At the r²SCAN level, K3TlAc2O6 (C2/m) shows a mean Bader atomic volume of potassium of 19.8 Å3, a mean Bader atomic volume of thallium of 17.8 Å3, a mean Bader atomic volume of actinium of 22.3 Å3 and a mean Bader atomic volume of oxygen of 17.0 Å3.
According to r²SCAN+U+rVV10, AgCuF5 (C2/m) has a mean Bader atomic volume of silver of 16.8 Å3, a mean Bader atomic volume of copper of 7.1 Å3 and a mean Bader atomic volume of fluorine of 14.1 Å3.
According to r²SCAN, MgTiPt2Sb2 (I-42d) has a mean Bader atomic volume of magnesium of 6.0 Å3, a mean Bader atomic volume of titanium of 10.9 Å3, a mean Bader atomic volume of platinum of 27.0 Å3 and a mean Bader atomic volume of antimony of 25.4 Å3.
At the r²SCAN level, BaCu7Zn5 (Imm2) shows a mean Bader atomic volume of barium of 24.1 Å3, a mean Bader atomic volume of copper of 14.4 Å3 and a mean Bader atomic volume of zinc of 14.5 Å3.
At the r²SCAN level, YNiAl (Pbcm) shows a mean Bader atomic volume of yttrium of 16.4 Å3, a mean Bader atomic volume of nickel of 24.0 Å3 and a mean Bader atomic volume of aluminum of 14.2 Å3.
At the r²SCAN level, Ba3Ca4Au4 (Immm) shows a mean Bader atomic volume of barium of 31.3 Å3, a mean Bader atomic volume of calcium of 18.6 Å3 and a mean Bader atomic volume of gold of 49.0 Å3.
At the r²SCAN+rVV10 level, Na2AgPaSe4 (P2/m) shows a mean Bader atomic volume of sodium of 9.4 Å3, a mean Bader atomic volume of silver of 19.6 Å3, a mean Bader atomic volume of protactinium of 20.0 Å3 and a mean Bader atomic volume of selenium of 34.2 Å3.
According to r²SCAN, Ba2Ni3Al9 (C2/c) has a mean Bader atomic volume of barium of 23.5 Å3, a mean Bader atomic volume of nickel of 22.6 Å3 and a mean Bader atomic volume of aluminum of 15.1 Å3.
At the r²SCAN+rVV10 level, C11H15N5O2 (P-1) shows a mean Bader atomic volume of carbon of 7.4 Å3, a mean Bader atomic volume of hydrogen of 5.5 Å3, a mean Bader atomic volume of oxygen of 17.7 Å3 and a mean Bader atomic volume of nitrogen of 14.8 Å3.
According to r²SCAN, NiCuP (F-43m) has a mean Bader atomic volume of nickel of 11.5 Å3, a mean Bader atomic volume of copper of 11.1 Å3 and a mean Bader atomic volume of phosphorus of 14.9 Å3.
At the r²SCAN level, Hf6WBi2 (P-62m) shows a mean Bader atomic volume of hafnium of 18.3 Å3, a mean Bader atomic volume of tungsten of 27.9 Å3 and a mean Bader atomic volume of bismuth of 31.9 Å3.
According to r²SCAN+U, Mn3O4 (I41/a) has a mean Bader atomic volume of manganese of 9.3 Å3 and a mean Bader atomic volume of oxygen of 12.6 Å3.